Q: What does r2SCAN give for Ag7MgSr2 (space group P-4m2)?
A: The shear modulus of elasticity is 12.2 GPa, the elastic modulus is 34.0 GPa, the Poisson's ratio is 0.39, the ρ is 6.78 g/cm3, the bulk modulus B is 51.5 GPa and the universal anisotropy index A^U is 1.3.

Q: What does r2SCAN give for Hf5Sn3 (space group P6_3/mcm)?
A: The shear modulus of elasticity is 54 GPa and the elastic modulus is 141 GPa.

Task: estimate the r2SCAN result for CCr2Re (space group R-3m) (no spin).
Answer: shear modulus of elasticity 151 GPa and elastic modulus 393 GPa

Task: estimate the r²SCAN+rVV10 result for Ba2MgAs2 (space group Ibam).
Answer: shear modulus of elasticity 19.0 GPa, elastic modulus 49.4 GPa, Poisson's ratio 0.30, ρ 4.70 g/cm3, bulk modulus B 41.4 GPa and universal anisotropy index A^U 0.43